{"formula": "Li₄P₄O₈N₄H₄·4H₂O", "sg": "P1̄", "xc": "r2SCAN", "energy separation between the two highest valence bands [eV]": 0.69}
{"formula": "IrI₂Br", "sg": "C2/m", "xc": "r2SCAN+rVV10 shifted to the HSE06 gap", "refractive index extrapolated to infinite wavelength": 2.55, "ion-clamped dielectric constant": 6.51, "n at 589 nm": 2.81, "long-wavelength birefringence": 0.281, "refractive-index anisotropy at 589 nm": 0.388, "direct absorption edge (α = 1 μm⁻¹) [eV]": 2.50}
{"formula": "Ga₄AgCu", "sg": "P4/mmm", "xc": "r2SCAN", "interband imaginary permittivity ε″ at 0.5 eV": 57, "interband imaginary permittivity ε″ at 0.75 eV": 40, "interband imaginary permittivity ε″ at 1 eV": 53, "interband imaginary permittivity ε″ at 1.25 eV": 38, "interband imaginary permittivity ε″ at 1.5 eV": 30, "interband imaginary permittivity ε″ at 2 eV": 33}
{"formula": "Pr₇SiBr₁₂", "sg": "R3̄", "xc": "r2SCAN+rVV10", "volume per atom [Å3/atom]": 33}
{"formula": "Li2NbO3", "sg": "C2/m", "xc": "HSE06", "ion-clamped dielectric constant": 4.66, "refractive index": 2.16, "birefringence": 0.639, "normal-incidence reflectivity from ε_∞": 0.135, "α_el [Å³ per formula unit]": 7.51}
{"formula": "2H-WS2", "sg": "P63/mmc", "case": "-2% biaxial strain in the (0001) plane", "xc": "rev-vdW-DF2", "energy difference ΔE with respect to the unstrained lattice [meV atom⁻¹]": 14.07, "mean in-plane stress (negative in compression) [GPa]": -6.319}
{"formula": "MgZnS2", "sg": "P3m1", "case": "at 600 K", "xc": "r2SCAN", "lattice contribution to the thermal conductivity parallel to a [W/(m·K)]": 8.1, "κ_ph ∥ b [W/(m·K)]": 8.1, "c-axis phonon thermal conductivity k_ph [W/(m·K)]": 6.7}
{"formula": "Fm3̄m Au(100)/R3̄m KNdTe₂(101̄1), lattice match 2", "xc": "r2SCAN+rVV10 with HSE06 band edges", "remark": "this method failed a lab check: a barrier's change between two metals on one substrate; 4f levels left out", "n-type SBH [eV]": 0.837, "p-type SBH [eV]": 0.752}
{"formula": "Sr2ZnGe2OS6", "sg": "P-421m", "case": "at 600 K", "xc": "r2SCAN", "κ_L along a in a single 100 nm grain [W/(m·K)]": 0.89, "single-grain lattice thermal conductivity κ_l (b axis, 100 nm grain) [W/(m·K)]": 0.89, "lattice thermal conductivity along the c axis within a single 100 nm grain [W/(m·K)]": 0.85}
{"formula": "Ag₀.₆₂₅Cu₀.₃₇₅GaS₂", "sg": "I4̄2d", "case": "disordered solid solution", "xc": "r2SCAN", "mixing enthalpy [meV atom⁻¹]": 12.8, "interaction parameter Ω [eV per shared site]": 0.218, "D_calc [g/cm³]": 4.59, "relative volume of mixing ΔV_mix/V_Vegard [%]": -0.1}
{"formula": "LaY2Al3", "sg": "P4/mmm", "xc": "r2SCAN", "interband imaginary permittivity ε″ at 0.5 eV": 9.9, "interband imaginary permittivity ε″ at 0.75 eV": 27, "interband imaginary permittivity ε″ at 1 eV": 34, "interband imaginary permittivity ε″ at 1.25 eV": 35, "interband imaginary permittivity ε″ at 1.5 eV": 41, "interband imaginary permittivity ε″ at 2 eV": 29}
{"formula": "Ti₄C₂AsP", "sg": "P6̄m2", "xc": "r2SCAN", "volume per atom [Å3/atom]": 13}
{"formula": "CuIrZr₄", "sg": "I422", "xc": "r2SCAN", "Fermi-level DOS including spin-orbit effects [per eV per atom]": 1.04, "cohesive energy including spin-orbit coupling [eV per atom]": 5.87}
{"formula": "CoSnTeO6", "sg": "P-31c", "xc": "r2SCAN+U", "occupation n_3d per Co atom": 7.1, "centroid of the occupied Co 3d PDOS (E_VBM = 0) [eV]": -2.28, "occupation n_5s per Sn atom": 0.6, "centroid of the occupied Sn 5s PDOS (E_VBM = 0) [eV]": -6.64, "occupation n_5p per Sn atom": 0.9, "centroid of the occupied Sn 5p PDOS (E_VBM = 0) [eV]": -4.23}
{"formula": "ordered Ta₀.₂₅Nb₀.₇₅As₀.₅P₀.₅", "sg": "C2", "case": "(001)-plane biaxial strain: +4.5%", "xc": "PBEsol", "volume per atom [Å3/atom]": 18}
{"formula": "TlCuCdS2", "sg": "I-4m2", "xc": "r2SCAN", "D_calc [g/cm³]": 6.60, "formation energy with respect to competing phases [meV atom⁻¹]": 117, "cohesive energy of the solid [eV per atom]": 3.01}
{"formula": "BaCu2SnSe4", "sg": "Ama2", "case": "holes", "xc": "r2SCAN+SOC", "remark": "The undoped crystal's own electrons and holes change the coefficient by 10 μV/K or more up to 10¹⁹ per cm³ at 900 K, and the second set's often at heavier doping and lower temperature too. Those values, of which some even have their sign reversed, hang on the gap, and on giving electrons and holes the same relaxation time. r2SCAN usually makes a gap too narrow", "thermopower S with 1e+18 carriers/cm³ at 600 K [μV/K]": 714, "thermopower S with 1e+19 carriers/cm³ at 600 K [μV/K]": 525, "thermopower S with 1e+20 carriers/cm³ at 600 K [μV/K]": 329, "thermopower S with 1e+21 carriers/cm³ at 600 K [μV/K]": 146}
{"formula": "Ir₅Ta", "sg": "Cmmm", "case": "V(Ta)⁰, supercell size: 36 atoms, chemical potential limit: Ta-rich", "xc": "PBEsol", "defect formation enthalpy ΔH_f [eV]": 4.9}
{"formula": "CaAs", "sg": "P-62m", "xc": "r2SCAN+rVV10", "compression modulus [GPa]": 52}
{"formula": "Pd₆La₂Ge₃", "sg": "P6̄2m", "xc": "r2SCAN", "ρλ figure of merit along the worst transport axis [×10⁻¹⁶ Ω m²]": 22.4}
{"formula": "CdSiAsP", "sg": "I2₁2₁2₁", "xc": "r2SCAN+rVV10", "formation energy per atom [eV per atom]": -0.2}
{"formula": "Au₂CsAsSe₄", "sg": "I222", "xc": "r2SCAN+rVV10", "hole effective mass along the b axis [m0]": 0.48, "m*_h,∥c [m0]": 0.62, "a-axis hole effective mass [m0]": 2.2}
{"formula": "Mn₃O₄F₂", "sg": "P1̄", "xc": "r2SCAN+U", "elastic constant C44 [GPa]": 87.9, "elastic constant C55 [GPa]": 108, "elastic constant C66 [GPa]": 123, "elastic constant C14 [GPa]": 19.0, "elastic constant C15 [GPa]": -19.9, "elastic constant C16 [GPa]": 17.8}
{"formula": "Sn₄NiCoY₂", "sg": "Pm", "xc": "r2SCAN", "occupation n_4d per Y atom": 2.1, "occupied Y 4d band center relative to the Fermi level [eV]": -2.48, "occupation n_3d per Co atom": 8.0, "occupied Co 3d band center relative to the Fermi level [eV]": -1.93, "occupation n_3d per Ni atom": 8.9, "occupied Ni 3d band center relative to the Fermi level [eV]": -2.16}